Q: What does r2SCAN give for orthorhombic Li3TcH6 in Pnnm, No. 58?
A: The unit cell volume is 144.8 Å³, the number of formula units Z is 2 and the volume per atom is 7.240 Å³.

Q: What does HSE06+D3 give for rhombohedral CuAg2PCl6 in R3, No. 146?
A: The unit cell volume (hexagonal axes) is 987.9 Å³ and the number of atoms in the cell is 30.

Task: estimate the r2SCAN result for feldspar-type SrGa2Si2O8.
Answer: unit cell volume 1462 Å³ and number of atoms in the cell 104

Q: What does r2SCAN give for Mn3FeP4 in Pm?
A: The unit cell volume is 96.48 Å³, the number of atoms in the cell is 8 and the volume per atom is 12.06 Å³.